Calculated properties

Zr4NiP (space group P4/mcc) by r²SCAN => reflectance (λ = 450 nm) 51 %, reflectance (λ = 550 nm) 57 %, reflectance (λ = 633 nm) 57 %, reflectance (λ = 650 nm) 57 %